{"compound": "MgCoSnO4", "space_group": "Imma", "method": "r²SCAN+U", "single-axis rms displacement u_rms (Mg, 298 K) [Å]": 0.073, "single-axis rms displacement u_rms (Co, 298 K) [Å]": 0.071, "single-axis rms displacement u_rms (Sn, 298 K) [Å]": 0.060, "single-axis rms displacement u_rms (O, 298 K) [Å]": 0.074}
{"compound": "CaHfN2", "space_group": "R-3m", "method": "r2SCAN meta-GGA", "single-axis rms displacement u_rms (Ca, 298 K) [Å]": 0.064, "single-axis rms displacement u_rms (Hf, 298 K) [Å]": 0.056, "single-axis rms displacement u_rms (N, 298 K) [Å]": 0.064}
{"compound": "Ba2HfO4", "space_group": "I4/mmm", "method": "r2SCAN meta-GGA", "single-axis rms displacement u_rms (Ba, 298 K) [Å]": 0.084, "single-axis rms displacement u_rms (Hf, 298 K) [Å]": 0.059, "single-axis rms displacement u_rms (O, 298 K) [Å]": 0.101}
{"compound": "K3Cu3P2", "space_group": "R-3m", "method": "r2SCAN meta-GGA", "single-axis rms displacement u_rms (K, 298 K) [Å]": 0.160, "single-axis rms displacement u_rms (Cu, 298 K) [Å]": 0.138, "single-axis rms displacement u_rms (P, 298 K) [Å]": 0.128}
{"compound": "TiGeSi", "space_group": "Cmcm", "method": "r2SCAN meta-GGA", "single-axis rms displacement u_rms (Ti, 298 K) [Å]": 0.062, "single-axis rms displacement u_rms (Ge, 298 K) [Å]": 0.073, "single-axis rms displacement u_rms (Si, 298 K) [Å]": 0.069}
{"compound": "BaCu(CO3)F2", "space_group": "P6_3/m", "method": "r2SCAN meta-GGA", "single-axis rms displacement u_rms (Ba, 298 K) [Å]": 0.094, "single-axis rms displacement u_rms (Cu, 298 K) [Å]": 0.096, "single-axis rms displacement u_rms (C, 298 K) [Å]": 0.083, "single-axis rms displacement u_rms (O, 298 K) [Å]": 0.099, "single-axis rms displacement u_rms (F, 298 K) [Å]": 0.120}
{"compound": "BaZnTiSe4", "space_group": "P4/nbm", "method": "r²SCAN+rVV10", "single-axis rms displacement u_rms (Ba, 298 K) [Å]": 0.130, "single-axis rms displacement u_rms (Zn, 298 K) [Å]": 0.124, "single-axis rms displacement u_rms (Ti, 298 K) [Å]": 0.102, "single-axis rms displacement u_rms (Se, 298 K) [Å]": 0.117}
{"compound": "K2SrNi(NO2)6", "space_group": "Fm-3", "method": "r²SCAN+U", "single-axis rms displacement u_rms (K, 298 K) [Å]": 0.175, "single-axis rms displacement u_rms (Sr, 298 K) [Å]": 0.097, "single-axis rms displacement u_rms (Ni, 298 K) [Å]": 0.093, "single-axis rms displacement u_rms (N, 298 K) [Å]": 0.112, "single-axis rms displacement u_rms (O, 298 K) [Å]": 0.144}
{"compound": "ScAlCr2O6", "space_group": "R3", "method": "r²SCAN+U", "single-axis rms displacement u_rms (Sc, 298 K) [Å]": 0.059, "single-axis rms displacement u_rms (Al, 298 K) [Å]": 0.058, "single-axis rms displacement u_rms (Cr, 298 K) [Å]": 0.052, "single-axis rms displacement u_rms (O, 298 K) [Å]": 0.063}
{"compound": "Li6ZnO4", "space_group": "P4_2/nmc", "method": "r2SCAN meta-GGA", "single-axis rms displacement u_rms (Li, 298 K) [Å]": 0.100, "single-axis rms displacement u_rms (Zn, 298 K) [Å]": 0.076, "single-axis rms displacement u_rms (O, 298 K) [Å]": 0.077}
{"compound": "Sr2CuZnO2Se2", "space_group": "P3m1", "method": "r2SCAN meta-GGA", "single-axis rms displacement u_rms (Sr, 298 K) [Å]": 0.102, "single-axis rms displacement u_rms (Cu, 298 K) [Å]": 0.115, "single-axis rms displacement u_rms (Zn, 298 K) [Å]": 0.108, "single-axis rms displacement u_rms (O, 298 K) [Å]": 0.104, "single-axis rms displacement u_rms (Se, 298 K) [Å]": 0.099}
{"compound": "cubic RuTe2", "method": "r2SCAN meta-GGA", "single-axis rms displacement u_rms (Ru, 298 K) [Å]": 0.056, "single-axis rms displacement u_rms (Te, 298 K) [Å]": 0.061}
{"compound": "Ca3SnH2", "space_group": "Cmcm", "method": "r2SCAN meta-GGA", "single-axis rms displacement u_rms (Ca, 298 K) [Å]": 0.120, "single-axis rms displacement u_rms (Sn, 298 K) [Å]": 0.110, "single-axis rms displacement u_rms (H, 298 K) [Å]": 0.152}
{"compound": "HoPt2In", "space_group": "P6_3/mmc", "method": "r2SCAN meta-GGA", "single-axis rms displacement u_rms (Ho, 298 K) [Å]": 0.080, "single-axis rms displacement u_rms (Pt, 298 K) [Å]": 0.083, "single-axis rms displacement u_rms (In, 298 K) [Å]": 0.088}
{"compound": "Zn3BeTe4", "space_group": "I-42m", "method": "r²SCAN+rVV10", "single-axis rms displacement u_rms (Zn, 298 K) [Å]": 0.115, "single-axis rms displacement u_rms (Be, 298 K) [Å]": 0.111, "single-axis rms displacement u_rms (Te, 298 K) [Å]": 0.097}